First-principles data

At the DFT (LDA) level, O2SnZn [P4/nmm] shows a unit cell volume (8 atoms) of 130.2 Å³.
At the SevenNet-0 (machine-learned potential) level, GaGeO3 [P-31m] shows a unit cell volume of 131.0 Å³ and a number of atoms in the cell of 10.
At the r²SCAN+rVV10 level, Ag2CdGeS4 [Pna21] shows a volume of the conventional unit cell (32 atoms) of 725.4 Å³.
According to DFT-r2SCAN, CsRbSnO3 [C2/c] has a unit cell volume of 499.0 Å³ and a number of formula units Z of 4.
According to r²SCAN+U, Fe24K12O41 [P-3m1] has a cell volume V (77 atoms) of 971.7 Å³.
According to r²SCAN+U, HO4PV [Cmc21] has a unit-cell volume of 282.8 Å³ and a number of formula units Z of 4.
According to DFT-HSE06, Ta2W2Ti [I4mm] has a unit-cell volume (10 atoms) of 168.3 Å³.
At the DFT-HSE06 level, O8SnSr6 [Fm-3m] shows a unit cell volume of 1036 Å³, a number of formula units Z of 4 and a volume per atom of 17.27 Å³.